DFT results

* BaPd4Ge4 (I4/m): r2SCAN meta-GGA lattice constant a 8.656 Å, lattice constant c 4.809 Å, density 7.868 g/cm³, mean distance to the nearest neighbour 2.603 Å, shortest distance between two atoms 2.503 Å